DFT results

- FLiMo₂Te₄ (space group #194): r2SCAN+rVV10 volumetric mass density 6.67 g/cm3, ΔE vs. competing phases 104 meV per atom, crystal binding energy relative to isolated atoms 3.99 eV atom⁻¹
- H₆N₂P₄S₄ (space group #1): r2SCAN+rVV10 volumetric mass density 1.82 g/cm3, ΔE vs. competing phases 58 meV per atom, crystal binding energy relative to isolated atoms 3.37 eV atom⁻¹
- bismuth manganese selenide (Bi₄MnSe₇) (space group #12): r2SCAN+rVV10 volumetric mass density 7.28 g/cm3, ΔE vs. competing phases 10 meV per atom, crystal binding energy relative to isolated atoms 3.22 eV atom⁻¹
- thortveitite-type Lu₂O₇Si₂: r2SCAN volumetric mass density 6.24 g/cm3, ΔE vs. competing phases -20 meV per atom, crystal binding energy relative to isolated atoms 6.93 eV atom⁻¹ [experimental value: density 6.02 g/cm³ (type C (monoclinic), powder, 293 K, pycnometer)]